{"compound": "HgTi₃S₄", "space_group": "P2", "method": "DFT-r2SCAN", "conventional cell volume (64 atoms) [Å³]": 1185}